B3AlP3Sb in Cm, #8; r2SCAN; unit-cell volume: 244.8 Å³; number of atoms in the cell: 16
YB in R-3m, #166; r2SCAN+rVV10; volume of the unit cell (hexagonal axes, Z = 6): 204.8 Å³
europium orthoniobate in P2/c, #13; r2SCAN; unit cell volume (12 atoms): 145.3 Å³
InBaN in P4/nmm, #129; SG4; unit cell volume: 137.9 Å³; number of formula units Z: 2
YSbO2S in P2_1/m, #11; PBE; unit cell volume: 203.1 Å³; number of formula units Z: 2
TmAu3 in Cmcm; PBE; cell volume V (Z = 8): 630.1 Å³; volume per atom: 19.69 Å³
Co3ZrHf2 in P4/mmm, #123; LDA (remark: doubtful); unit-cell volume: 88.22 Å³; number of atoms in the cell: 6
W3Ti2V in P4/mmm, #123; rev-vdW-DF2; volume of the conventional unit cell (Z = 1): 92.16 Å³